Calculated properties

Compound & Symmetry & Functional & Calculated energy gap, corrected for any spin-orbit coupling, minus the depth of the self-trapped electron state below the CBM [eV] \\
\hline
Sc$_{2}$TeO$_{6}$ & #150 & derived from HSE06, and from the study of self-trapping (r²SCAN, with the carrier's self-interaction removed), with any spin-orbit correction & 3.09 \\